Calculated properties

Y8C5 (space group C2/m, #12)
functional: r2SCAN meta-GGA
avg. Bader vol. (Y): 20.1 Å^3
avg. Bader vol. (C): 22.2 Å^3

amorphous Se72Te19Ge9
functional: r2SCAN with HSE06's shift
remark: a learned potential made the glass
refractive index at a wavelength of 1550 nm: 3.022

AgIn3Se5 (space group P1, #1)
functional: HSE06 + spin-orbit coupling
intrinsic conductivity normalised by the scattering time τ along the axis of highest σ at 900 K: 0.0018 ×10¹⁸ per Ω m s
undoped σ/τ along the second-best conducting axis at 900 K: 0.0017 ×10¹⁸ per Ω m s
undoped electrical conductivity over relaxation time along the third principal axis at 900 K: 0.0015 ×10¹⁸ per Ω m s

MnNi4Zn3 (space group R-3m, #166)
functional: r2SCAN meta-GGA
electronic density of states at the Fermi level N(EF): 0.29 per eV per atom

TlAg15Ga16Se24S8 (space group P1, #1), (110)-oriented surface
functional: r2SCAN meta-GGA
surface formation energy: 0.37 J/m^2

CuPd3O8 (space group C2/m)
functional: r2SCAN + spin-orbit coupling
local orbital moment on Cu with [1 0 0.88] as the spin quantisation axis: 0.012 μB
m_orb(Cu) for M ∥ b: 0.030 μB

BaYMn4P4 (space group P4/mmm, #123)
functional: rMS-RPBEl
remark: doubtful
mean atomic volume: 16.6 A^3/atom

ZnCrF6 (space group R-3, #148)
functional: GW (G0W0@r2SCAN)
energy separation between the spin-up and spin-down valence band maxima: 2.06 eV
abs(E_CBM↑ − E_CBM↓): 1.34 eV
QP renormalization factor Z_VBM: 0.70
renormalisation factor Z at the conduction-band minimum: 0.69

RbHo2Cu3S5 (space group Cmcm)
functional: r2SCAN meta-GGA
average phonon frequency of the Rb atoms: 83 cm^-1
average phonon frequency of the Ho atoms: 108 cm^-1
average phonon frequency of the Cu atoms: 101 cm^-1
average phonon frequency of the S atoms: 246 cm^-1

CsRb3HFBr2 (space group Pm, #6)
functional: GGA-PBEsol
mean high-frequency relative permittivity: 2.667
zero-frequency electronic refractive index (directional average): 1.633

ZnAlPSe (space group R3m)
functional: optPBE-vdW
calculated min. direct gap: 1.917 eV

Ta2Fe3Al (space group P6_3/mmc, #194)
functional: r2SCAN meta-GGA
(ρλ)_max (worst transport axis): 33.7 ×10⁻¹⁶ Ω m²

Ca3Pd4Bi8 (space group Pbam)
functional: r2SCAN+rVV10
CIE L*: 81
CIELAB a* (+ red, − green): 0.00
CIELAB b*: 7
CIELAB chroma C*: 7

SrMnSb2 (space group P4/nmm, #129)
functional: r2SCAN+rVV10
main component Vzz of the EFG tensor at Sr: -0.28 ×10²¹ V/m²
EFG asymmetry (Sr): 0.00
absolute value of eQV_zz/h at the strontium nucleus: 2.03 MHz
highest-frequency Sr NQR line: 0.339 MHz
main component Vzz of the EFG tensor at Mn: 1.15 ×10²¹ V/m²
EFG asymmetry (Mn): 0.00

Sc2Pt4AlSi3 (space group P-4m2, #115)
functional: r2SCAN meta-GGA
mean atomic volume: 16.4 A^3/atom

Ca4Al6CrO16 (space group I-4)
functional: r2SCAN meta-GGA
powder d_eff: 0.80 pm/V
maximum second-order NLO coefficient d for co-polarized fundamental and SH waves: 1.09 pm/V
Miller's delta: 0.175 pm/V